When BiZn$_{2}$RhO$_{5}$ [Cmcm, orthorhombic] is calculated with r2SCAN+rVV10, the magnetic moment is 0.00 μB/formula unit.